Calculations on monoclinic As₃NSn₂Zn₂ (space group C2, no. 5) with r2SCAN + spin-orbit coupling (remark: The undoped crystal's own electrons and holes change the coefficient by 10 μV/K or more up to 10¹⁹ per cm³ at 300 K, up to 10²⁰ at 600 K and up to 10²⁰ at 900 K, and the second set's often at heavier doping and lower temperature too. Those values, of which some even have their sign reversed, hang on the gap, and on giving electrons and holes the same relaxation time. r2SCAN usually makes a gap too narrow. HSE06 gives these bands a gap of 0.27 eV) yield an intrinsic S(300 K) along the σ_max axis of -25 μV/K, an intrinsic S(600 K) along the σ_max axis of -21 μV/K, an intrinsic S(900 K) along the σ_max axis of -28 μV/K, a thermoelectric power of the undoped crystal along its second-best conducting axis at room temperature of -77 μV/K, a thermoelectric power of the undoped crystal along its second-best conducting axis at 600 K of -58 μV/K and a thermoelectric power of the undoped crystal along its second-best conducting axis at 900 K of -55 μV/K.
With DFT (r2SCAN), we obtain for trigonal Ba₃O₉WY₂ (space group P3̄m1, no. 164) a Bader partial charge averaged over Ba sites of 1.59 e, a Bader partial charge averaged over Y sites of 2.19 e, a Bader partial charge averaged over W sites of 3.15 e and a Bader partial charge averaged over O sites of -1.37 e.
Calculations on neutral interstitial As in rhombohedral As₅GaIn₇Sb₃ (space group R3m, no. 160) (48-atom cell) with DFT-PBEsol (remark: doubtful: it relaxed to a cell whose proportions differ from the given one's by over 8%) yield a computed gap between the highest occupied and lowest unoccupied levels of 0.000 eV.
Calculations on In4Al2PSb5 (space group P3m1) with PET-OMat-S (machine-learned potential) yield a frequency of the lowest Γ-point optical mode (negative values denote imaginary frequencies) of 22.33 cm^-1.